Computed values

We ran r2SCAN+rVV10 shifted to the HSE06 gap on orthorhombic CsAuPuS₃ (Cmcm) and found that its calculated optical absorption onset relative to Eg is 0.20 eV, its energy at which direct absorption first reaches 10 per micrometre is 1.62 eV, its direct contribution to the absorption coefficient at 589 nm is 27 per μm and its η_max of an ideal 0.5 μm thick solar cell (direct transitions only) is 27.3 %.
When monoclinic FeV₃O₈ (C2) is calculated with r2SCAN+U shifted to the HSE06 gap, the calculated optical absorption onset relative to Eg is 0.46 eV, the energy at which direct absorption first reaches 10 per micrometre is 1.72 eV, the direct contribution to the absorption coefficient at 589 nm is 23 per μm and the η_max of an ideal 0.5 μm thick solar cell (direct transitions only) is 19.3 %.
When trigonal Li₂SrCaSb₂ (P-3m1) is calculated with r2SCAN+rVV10 shifted to the HSE06 gap, the calculated optical absorption onset relative to Eg is 0.70 eV, the energy at which direct absorption first reaches 10 per micrometre is 2.44 eV, the direct contribution to the absorption coefficient at 589 nm is 4.3 per μm and the η_max of an ideal 0.5 μm thick solar cell (direct transitions only) is 14.1 %.
When Fe3O2F4 (Cmmm) is calculated with r2SCAN+U shifted to the HSE06 gap, the calculated optical absorption onset relative to Eg is 1.10 eV, the energy at which direct absorption first reaches 10 per micrometre is 3.66 eV, the direct contribution to the absorption coefficient at 589 nm is 0.0086 per μm and the η_max of an ideal 0.5 μm thick solar cell (direct transitions only) is 5.8 %.
We ran r2SCAN+U shifted to the HSE06 gap on monoclinic barium cerium niobate (Ba₂CeNbO₆) (C2/m) and found that its calculated optical absorption onset relative to Eg is 2.38 eV, its energy at which direct absorption first reaches 10 per micrometre is 5.86 eV, its direct contribution to the absorption coefficient at 589 nm is 0.067 per μm and its η_max of an ideal 0.5 μm thick solar cell (direct transitions only) is 4.9 %.
When AgIrTe2 (R-3m) is calculated with r2SCAN shifted to the HSE06 gap+SOC, the calculated optical absorption onset relative to Eg is 1.10 eV, the energy at which direct absorption first reaches 10 per micrometre is 1.74 eV, the direct contribution to the absorption coefficient at 589 nm is 21 per μm and the η_max of an ideal 0.5 μm thick solar cell (direct transitions only) is 3.0 %.
We ran r2SCAN+rVV10 shifted to the HSE06 gap on monoclinic Cs₂Cd₂SeS₂ (C2/m) and found that its calculated optical absorption onset relative to Eg is 0.38 eV, its energy at which direct absorption first reaches 10 per micrometre is 3.44 eV, its direct contribution to the absorption coefficient at 589 nm is 0.81 per μm and its η_max of an ideal 0.5 μm thick solar cell (direct transitions only) is 16.5 %.
When monoclinic Ag₂Hg₇P₈Br₆ (C2/m) is calculated with r2SCAN shifted to the HSE06 gap, the calculated optical absorption onset relative to Eg is 0.26 eV, the energy at which direct absorption first reaches 10 per micrometre is 1.99 eV, the direct contribution to the absorption coefficient at 589 nm is 12 per μm and the η_max of an ideal 0.5 μm thick solar cell (direct transitions only) is 23.5 %.
We ran r2SCAN shifted to the HSE06 gap on rhombohedral K₂Ac₂RhO₇ (R-3c) and found that its calculated optical absorption onset relative to Eg is 0.09 eV, its energy at which direct absorption first reaches 10 per micrometre is 1.43 eV, its direct contribution to the absorption coefficient at 589 nm is 29 per μm and its η_max of an ideal 0.5 μm thick solar cell (direct transitions only) is 30.5 %.
We ran r2SCAN shifted to the HSE06 gap on monoclinic PaTiO₄ (P2/c) and found that its calculated optical absorption onset relative to Eg is 0.02 eV, its energy at which direct absorption first reaches 10 per micrometre is 1.53 eV, its direct contribution to the absorption coefficient at 589 nm is 50 per μm and its η_max of an ideal 0.5 μm thick solar cell (direct transitions only) is 31.5 %.
When trigonal scandium(III) sulfide (Sc₂S₃) (P-3m1) is calculated with r2SCAN+rVV10 shifted to the HSE06 gap, the calculated optical absorption onset relative to Eg is 0.82 eV, the energy at which direct absorption first reaches 10 per micrometre is 3.50 eV, the direct contribution to the absorption coefficient at 589 nm is 0.00 per μm and the η_max of an ideal 0.5 μm thick solar cell (direct transitions only) is 1.5 %.
When orthorhombic Ba₅In₂P₆ (Pbam) is calculated with r2SCAN+rVV10 shifted to the HSE06 gap, the calculated optical absorption onset relative to Eg is 0.70 eV, the energy at which direct absorption first reaches 10 per micrometre is 1.87 eV, the direct contribution to the absorption coefficient at 589 nm is 19 per μm and the η_max of an ideal 0.5 μm thick solar cell (direct transitions only) is 15.8 %.
When rhombohedral NaGeP (R3m) is calculated with r2SCAN+rVV10 shifted to the HSE06 gap, the calculated optical absorption onset relative to Eg is 1.08 eV, the energy at which direct absorption first reaches 10 per micrometre is 2.44 eV, the direct contribution to the absorption coefficient at 589 nm is 0.00 per μm and the η_max of an ideal 0.5 μm thick solar cell (direct transitions only) is 7.6 %.
When trigonal SrMgOsO₆ (P312) is calculated with r2SCAN shifted to the HSE06 gap, the calculated optical absorption onset relative to Eg is 0.30 eV, the energy at which direct absorption first reaches 10 per micrometre is 2.91 eV, the direct contribution to the absorption coefficient at 589 nm is 0.00 per μm and the η_max of an ideal 0.5 μm thick solar cell (direct transitions only) is 8.5 %.
When monoclinic NaGa₂PaCl₈ (P2/m) is calculated with r2SCAN+rVV10 shifted to the HSE06 gap, the calculated optical absorption onset relative to Eg is 0.25 eV, the energy at which direct absorption first reaches 10 per micrometre is 2.24 eV, the direct contribution to the absorption coefficient at 589 nm is 0.88 per μm and the η_max of an ideal 0.5 μm thick solar cell (direct transitions only) is 18.0 %.
When monoclinic indium sulfide (In₂S₃) (C2/m) is calculated with r2SCAN+rVV10 shifted to the HSE06 gap, the calculated optical absorption onset relative to Eg is 0.23 eV, the energy at which direct absorption first reaches 10 per micrometre is 3.01 eV, the direct contribution to the absorption coefficient at 589 nm is 1.6 per μm and the η_max of an ideal 0.5 μm thick solar cell (direct transitions only) is 21.3 %.